Simulation summary

r2SCAN+rVV10 run on In2CrTe6 (space group P-1) finished: unit cell volume (18 atoms) = 584.3 Å³
MACE-MPA-0 (machine-learned potential) run on MnCoNi (space group P3m1) finished: unit cell volume (3 atoms) = 34.26 Å³
r2SCAN meta-GGA run on Pb2TiNbO6 (space group P4/mmm) finished: unit cell volume (10 atoms) = 128.3 Å³
GGA-PBE run on Cu3Au-type Sc3In finished: unit cell volume (4 atoms) = 92.51 Å³, volume per atom = 23.13 Å³
r2SCAN+U run on Fe3O4 (space group C2/c) finished: unit cell volume (Z = 4) = 300.2 Å³
MS2 run on Ca2AuAs (space group Fm-3m) finished: unit cell volume (Z = 4) = 376.7 Å³, volume per atom = 23.54 Å³
GGA-PBEsol run on antifluorite Mg2Pb finished: unit cell volume = 317.0 Å³, number of formula units Z = 4
DFT-LDA run on Zn3Sb6Se2S (space group Cm) finished: unit cell volume = 639.4 Å³, number of atoms in the cell = 24, volume per atom = 26.64 Å³